Formula	Space group	Theory	Result
1T-TiTe2	P-3m1	PBE+D3(BJ)	unit-cell volume (3 atoms) 75.57 Å³
trigonal Se	P3121	r2SCAN+rVV10	volume of the unit cell (3 atoms) 80.54 Å³
Li2PdF6	Pnnm	r2SCAN+rVV10	unit cell volume (Z = 2) 187.9 Å³; volume per atom 10.44 Å³
NaTl3Se4	Cccm	r2SCAN+rVV10	volume of the conventional unit cell (32 atoms) 859.8 Å³; volume per atom 26.87 Å³
SbNO2F6	Cmmm	PET-OMat-S+D3(BJ) (machine-learned potential)	volume of the unit cell 286.2 Å³; number of formula units Z 2; volume per atom 14.31 Å³
Na5LiTePo2	Imm2	DFT (r2SCAN)	unit cell volume (18 atoms) 581.4 Å³
skutterudite PrRu4P12	-	PBE0	conventional cell volume (34 atoms) 517.1 Å³; volume per atom 15.21 Å³
Ti2In	P6_3/mmc	DFT-PBEsol	unit cell volume 107.3 Å³; number of atoms in the cell 6; volume per atom 17.89 Å³
Sr2MgSb2	P4_2/mcm	r2SCAN+rVV10	unit-cell volume (10 atoms) 332.5 Å³; volume per atom 33.25 Å³
LaTiNi2	Amm2	DFT-PBEsol	conventional cell volume 139.8 Å³; number of atoms in the cell 8
CdIn10SnTe12Se6	P1	r2SCAN+rVV10	volume of the unit cell 997.5 Å³; number of atoms in the cell 30
CsCd2Se3	C2	r2SCAN+rVV10	unit cell volume (Z = 4) 787.7 Å³